r2SCAN predicts that HfZrNb4 (#216) has an energy above the convex hull of 63 meV/atom, a cohesion energy of 6.24 eV/atom, an electronic density of states at the Fermi level N(EF) of 1.82 per eV per atom, a γ_band of 25.74 mJ/(mol K²), a volumetric mass density of 8.89 g/cm3 and a ΔHf (incl. SOC) of 0.055 eV/atom.

PBEsol+DMFT predicts that FeSb2 (I4/mcm) has a Sommerfeld coefficient of 64.35 mJ/(mol K²).